Calculated properties

## AlVSrS4 (P4/nbm, #125)
r2SCAN+D3(BJ)-ATM results
ΔH_f: -1.61 eV per atom

## Tl2SrSe2O8 (R-3m, #166), electrons
HSE06 + spin-orbit coupling results
maximum power factor per unit relaxation time (PF/τ) for Seebeck magnitudes ≥ 100 μV/K at 300 K: 6.9 ×10¹⁰ W/(m K² s)